First-principles data

compound; space group; functional; result
In5SnSb3Te; #1; HSEsol; "volume of the conventional unit cell 344.2 Å³; number of atoms in the cell 10; volume per atom 34.42 Å³"
Ag2GeTe2S; #36; LDA; "volume of the conventional unit cell 634.9 Å³; number of formula units Z 4"
Si2Sb2TeSe5; #1; MACE-MPA-0+D3(BJ) (machine-learned potential); "volume of the conventional unit cell 270.7 Å³; number of formula units Z 1"
Au2CdPbS2Se2; #42; PET-OMAD-S (machine-learned potential); "volume of the conventional unit cell 836.0 Å³; number of formula units Z 4"
RaCd2P2; #139; PBEsol; "volume of the conventional unit cell 246.0 Å³; number of atoms in the cell 10"
NiSn2; Pnma; r²SCAN; "volume of the conventional unit cell 240.8 Å³; number of formula units Z 4"
NdPt2; Fd-3m; vdW-DF2; volume of the conventional unit cell (Z = 8) 522.0 Å³
CsPbI2F; #123; r²SCAN+rVV10; "volume of the conventional unit cell 195.2 Å³; number of formula units Z 1"